aluminium nitride in P42/mnm by PBEsol → unit cell volume 87.13 Å³, number of atoms in the cell 8
Cu4Mg4ScCa in P-1 by MACE-MPA-0 (machine-learned potential) → cell volume V 202.5 Å³, number of formula units Z 1
B2 MgAg in Pm-3m by r2SCAN → volume of the unit cell 35.90 Å³, number of atoms in the cell 2
Ni3TiGe2 in P63/mmc by PBEsol → unit cell volume 149.3 Å³, number of formula units Z 2
demicheleite-(I) (BiSI) in Pnma by PBE (remark: it relaxed far from the starting structure) → unit cell volume (12 atoms) 421.6 Å³, volume per atom 35.13 Å³
Zr2CO in R3m by OFR2 → volume of the conventional unit cell (hexagonal axes) 151.8 Å³, number of atoms in the cell 12
SnPb2HgS4 in Cmmm by PBEsol → unit-cell volume (Z = 2) 382.0 Å³
VY4P2Se in P2/m by HSE06 → unit cell volume (8 atoms) 192.1 Å³
Ag11Mn3 in C2/m by SevenNet-l3i5 (machine-learned potential) → volume of the conventional unit cell (Z = 2) 489.1 Å³
Ni4Pd8PtCo3 in R3m by PBEsol → cell volume V (hexagonal axes) 624.1 Å³, number of atoms in the cell 48
InVBr2F in P4/mmm by r2SCAN+U → unit-cell volume 118.9 Å³, number of formula units Z 1, volume per atom 23.79 Å³
B2 OsTi by optB88-vdW → unit cell volume 29.62 Å³, number of formula units Z 1, volume per atom 14.81 Å³